Calculated properties

formula, symmetry, method, result
Ru7Ti6Mg, R-3, r²SCAN, unit cell volume (hexagonal axes) 605.2 Å³; number of atoms in the cell 42
InAuCuLu, F-43m, GGA-PBE, unit cell volume 310.1 Å³; number of atoms in the cell 16
Zn3Te2Se, Cc, HSE, unit cell volume (Z = 4) 646.8 Å³
Ag3Sb, Pmmn, GGA-PBEsol, unit cell volume (8 atoms) 149.2 Å³